{"formula": "Zr2S3Te", "sg": "P3m1, trigonal", "xc": "r2SCAN+D3(BJ)", "lowest optical phonon at the zone centre (negative if imaginary) [cm⁻¹]": 26.40}
{"formula": "BaScCuTe3", "sg": "P21/m, monoclinic", "xc": "PET-OMat-S (machine-learned potential)", "lowest optical phonon at the zone centre (negative if imaginary) [cm⁻¹]": 32.97, "mean lattice thermal conductivity at 300 K [W/(m K)]": 0.943, "mean lattice thermal conductivity at 300 K with a single isotope of each element [W/(m K)]": 0.946}